Calculated properties

According to PBE+D3(BJ), a sheet of GaTeCl (space group Pnnm) (3 layers) has a cleaving energy of 0.27 J/m².
According to PBE+D3(BJ), a 2D form of Bi2SSb2Te5 (space group Pm) (2L) has a cleaving energy of 0.41 J/m².
At the LDA level, a 2D form of Br4CaCd (space group P2/m) (3L) shows a cleaving energy of 0.14 J/m².
According to PBE+D3(BJ), a sheet of Hf3S2Se2Te2 (space group C2/m) (2 layers) has a cleaving energy of 0.40 J/m².
According to SevenNet-0+D3(BJ) (machine-learned potential), a sheet of Sb2STe2 (space group R3m) (3 layers) has a cleaving energy of 0.44 J/m².
According to rev-vdW-DF2, a 2D form of GeS (space group R3m) (2L) has a cleaving energy of 0.63 J/m².
At the LDA level, a 2D form of Ga2SeTe (space group P3m1) (3L) shows a cleaving energy of 0.17 J/m².
According to rev-vdW-DF2, a 2D form of tetragonal BaF4Sn (2L) has a cleaving energy of 0.23 J/m².
At the PET-OMat-S (machine-learned potential) level, a 2D form of SSeW (space group P-3m1) (2L) (remark: doubtful: it includes the strain energy of another functional's geometry) shows a cleaving energy of -0.17 J/m².
According to PBE+D3(BJ), a sheet of TiSSe (space group P3m1) (3 layers) has a cleaving energy of 0.56 J/m².
At the PBE+D3(BJ) level, a 2D form of Bi2S3Sb2Te3 (space group C2/m) (1 monolayer) shows a cleaving energy of 0.37 J/m².
According to PBEsol+D3, a 2D form of 4H-S2Sn (4L) has a cleaving energy of 0.43 J/m².
According to LDA, a 2D form of black As (3L) has a cleaving energy of 0.50 J/m².
At the MACE-MPA-0+D3(BJ) (machine-learned potential) level, a 2D form of AgI4In (space group P2/m) (2L) shows a cleaving energy of 0.26 J/m².
At the PBE+D3(BJ) level, a sheet of InGaSSe (space group R3m) (2 layers) shows a cleaving energy of 0.32 J/m².
According to LDA, a 2D form of BN (space group P-6m2) (3L) has a cleaving energy of 0.19 J/m².
According to LDA, a 2D form of GaInSe2 (space group P63mc) (2L) has a cleaving energy of 0.16 J/m².
According to PBE+D3(BJ), a 2D form of NbS4Ta (space group Cm) (1 monolayer) has a cleaving energy of 0.55 J/m².
At the r2SCAN+D3(BJ) level, a 2D form of AlClO (space group Pmmn) (3L) shows a cleaving energy of 0.25 J/m².
At the rVV10 level, a 2D form of AlGa2N3 (space group Fmm2) (2L) shows a cleaving energy of 0.20 J/m².
At the r2SCAN+D3(BJ) level, a 2D form of ClOTi (space group Pmmn) (2L) shows a cleaving energy of 0.31 J/m².
According to optB88-vdW, a 2D form of α-OSn (space group P4/nmm) (3L) has a cleaving energy of 0.47 J/m².
According to PET-OMat-S+D3(BJ) (machine-learned potential), a 2D form of Ga3S2Se (space group C2/m) (1 monolayer) has a cleaving energy of 0.28 J/m².
At the PET-OMAD-S+D3(BJ) (machine-learned potential) level, a sheet of WSeTe (space group P63mc) (4 layers) shows a cleaving energy of 1.07 J/m².